First-principles data

Crystal & Symmetry & Functional & Remark & Result \\
\hline
orthorhombic Hf$_{3}$Se & Cmcm & r²SCAN & - & cell volume V (Z = 4) 319.9 Å³; volume per atom 19.99 Å³ \\
α-PbO2-type GeO$_{2}$ & Pbcn & r²SCAN+D3(BJ) & - & cell volume V 108.8 Å³; number of formula units Z 4 \\
tetragonal ScNbO$_{4}$ & P$\bar{4}$m2 & revPBE & - & cell volume V (Z = 1) 67.38 Å³ \\
SrGeTeO6 & P312 & PBEsol & - & cell volume V (9 atoms) 121.8 Å³ \\
UFe2In & Fm-3m & PBEsol & doubtful & cell volume V (Z = 4) 251.7 Å³ \\
tetragonal Sr$_{2}$AgAl$_{7}$ & P4mm & r²SCAN & - & cell volume V 218.7 Å³; number of formula units Z 1 \\
monoclinic Hf$_{3}$Zr$_{5}$Al$_{4}$ & Cm & PET-OMat-S (machine-learned potential) & - & cell volume V 500.6 Å³; number of formula units Z 2 \\
tetragonal Ca$_{4}$SbAsBr$_{2}$ & I$\bar{4}$m2 & PET-OMat-S (machine-learned potential) & - & cell volume V (Z = 2) 488.1 Å³ \\
trigonal BaMg$_{2}$P$_{2}$O$_{8}$ & P$\bar{3}$ & r²SCAN & - & cell volume V 198.1 Å³; number of atoms in the cell 13 \\
orthorhombic LiBa$_{2}$V$_{2}$Ge & Fddd & PBE & - & cell volume V (Z = 16) 2736 Å³; volume per atom 28.50 Å³ \\
tetragonal scheelite BiVO$_{4}$ & - & HSE06 & - & cell volume V (Z = 4) 303.6 Å³ \\
monoclinic TaNb$_{2}$O$_{5}$ & P2$_{1}$/m & r²SCAN & - & cell volume V (48 atoms) 536.2 Å³ \\
trigonal TiVS$_{4}$ & P$\bar{3}$m1 & PBE+D3(BJ) & - & cell volume V (6 atoms) 101.7 Å³ \\
YSc2InN4 & R3m & MACE-MPA-0+D3(BJ) (machine-learned potential) & - & cell volume V (hexagonal axes) 296.7 Å³; number of atoms in the cell 24 \\
tetragonal ZrSiS & P4/nmm & PBEsol & - & cell volume V (Z = 2) 99.51 Å³ \\
orthorhombic TaNb$_{2}$B$_{4}$ & Immm & r²SCAN & - & cell volume V (14 atoms) 145.6 Å³ \\